DFT results

According to DFT-r2SCAN, tetragonal ZrNi2Ga5 (I4/mmm, no. 139) has a reflectance at a wavelength of 450 nm of 52 %, a reflectance at a wavelength of 550 nm of 54 %, a reflectance at a wavelength of 633 nm of 57 % and a reflectance at a wavelength of 650 nm of 58 %.

According to r2SCAN+rVV10, orthorhombic La3MgO (Cmmm, no. 65) has a reflectance at a wavelength of 450 nm of 59 %, a reflectance at a wavelength of 550 nm of 66 %, a reflectance at a wavelength of 633 nm of 64 % and a reflectance at a wavelength of 650 nm of 64 %.

According to DFT-r2SCAN, tetragonal BaMgPdSn2 (P4/nmm, no. 129) has a reflectance at a wavelength of 450 nm of 38 %, a reflectance at a wavelength of 550 nm of 43 %, a reflectance at a wavelength of 633 nm of 42 % and a reflectance at a wavelength of 650 nm of 41 %.

At the DFT-r2SCAN level, orthorhombic Ba2Pd2Sn (Immm, no. 71) shows a reflectance at a wavelength of 450 nm of 47 %, a reflectance at a wavelength of 550 nm of 49 %, a reflectance at a wavelength of 633 nm of 45 % and a reflectance at a wavelength of 650 nm of 45 %.

At the DFT-r2SCAN level, monoclinic CuZn2Ga8 (C2/m, no. 12) shows a reflectance at a wavelength of 450 nm of 78 %, a reflectance at a wavelength of 550 nm of 76 %, a reflectance at a wavelength of 633 nm of 77 % and a reflectance at a wavelength of 650 nm of 78 %.

At the DFT-r2SCAN level, hexagonal LaMg14Al (P-6m2, no. 187) shows a reflectance at a wavelength of 450 nm of 84 %, a reflectance at a wavelength of 550 nm of 82 %, a reflectance at a wavelength of 633 nm of 81 % and a reflectance at a wavelength of 650 nm of 81 %.

At the DFT-r2SCAN level, monoclinic SrMgAu11 (C2/m, no. 12) shows a reflectance at a wavelength of 450 nm of 49 %, a reflectance at a wavelength of 550 nm of 70 %, a reflectance at a wavelength of 633 nm of 74 % and a reflectance at a wavelength of 650 nm of 75 %.

According to r2SCAN+rVV10, tetragonal CuGe2Se4 (P-42m, no. 111) has a reflectance at a wavelength of 450 nm of 26 %, a reflectance at a wavelength of 550 nm of 26 %, a reflectance at a wavelength of 633 nm of 26 % and a reflectance at a wavelength of 650 nm of 26 %.